Calculations on NaCa2SbCl8 (P2/m) with r2SCAN+rVV10 yield a unit cell volume (12 atoms) of 324.6 Å³.

Calculations on CoPd (Pmma) with DFT-r2SCAN yield a unit cell volume (Z = 2) of 52.56 Å³.

With LAK, we obtain for witherite (BaCO3) (Pnma) a unit cell volume (20 atoms) of 310.2 Å³ and a volume per atom of 15.51 Å³.

With DFT (LDA), we obtain for NaAgSe (P4/nmm) a unit cell volume of 121.0 Å³ and a number of atoms in the cell of 6.

Calculations on SnGeSi8C10 (Pm) with GFN1-xTB (tight binding) yield a cell volume of 231.1 Å³ and a number of formula units Z of 1.

With DFT-PBEsol, we obtain for W5Mo3 (R32) a unit-cell volume (hexagonal axes) of 379.8 Å³ and a number of formula units Z of 3.

Calculations on Sr3Cu2RuO9 (P-3m1) with DFT-r2SCAN yield a cell volume V (Z = 1) of 175.1 Å³.

Calculations on ε-Cu3Sn (Pmmn) with DFT-r2SCAN yield a unit cell volume of 112.3 Å³, a number of atoms in the cell of 8 and a volume per atom of 14.03 Å³.

Calculations on ordered Sn0.5Ge0.5Se (R-3m) with DFT-PBE yield a conventional cell volume (hexagonal axes, 12 atoms) of 301.0 Å³ and a volume per atom of 25.08 Å³.

Calculations on LaPd2Ga (R-3m) with DFT-r2SCAN yield a unit cell volume (hexagonal axes, Z = 3) of 248.9 Å³.

With DFT-PBEsol, we obtain for Fe2RuIr8 (C2/m) (remark: not the ground state) a conventional cell volume (22 atoms) of 296.7 Å³.

Calculations on LaZn (Pm-3m) with DFT (LDA) yield a unit cell volume (2 atoms) of 49.51 Å³.

Calculations on CuS2 (Pnnm) with r2SCAN+rVV10 yield a volume of the unit cell (6 atoms) of 96.84 Å³.

Calculations on Ca2BN2Cl (R-3m) with DFT-HSE06 yield a unit-cell volume (hexagonal axes, Z = 3) of 318.6 Å³ and a volume per atom of 17.70 Å³.

Calculations on BeAl6O10 (P21/c) with revPBE+D3 yield a cell volume V (Z = 8) of 1187 Å³.

Calculations on Ta2O5 (I4/mmm) with MS2 yield a unit cell volume (Z = 2) of 263.6 Å³.

Calculations on YCoC (P42/mmc) with r2SCAN+rVV10 yield a unit cell volume of 90.90 Å³, a number of atoms in the cell of 6 and a volume per atom of 15.15 Å³.

Calculations on Ca3Pd2P3 (Cmcm) with DFT-r2SCAN yield a volume of the unit cell (32 atoms) of 644.8 Å³.

Calculations on ZrRh3 (R-3m) with DFT-r2SCAN yield a cell volume (hexagonal axes, 12 atoms) of 182.0 Å³ and a volume per atom of 15.17 Å³.

Calculations on rock-salt HgTe with PW91 yield a unit cell volume (Z = 4) of 231.3 Å³.

Calculations on cubic BaTiO3 with PET-OMat-S (machine-learned potential) yield a cell volume V of 65.61 Å³ and a number of atoms in the cell of 5.

With DFT-HSE06, we obtain for Y3GaSe2 (C2/m) a volume of the unit cell (12 atoms) of 294.3 Å³ and a volume per atom of 24.52 Å³.

With HSE06+D3, we obtain for C4H10Se (P1) a cell volume V of 291.5 Å³, a number of atoms in the cell of 30 and a volume per atom of 9.716 Å³.

Calculations on CdSbSnBr (Pmmn) with PET-OMAD-S (machine-learned potential) yield a unit cell volume (Z = 2) of 218.1 Å³.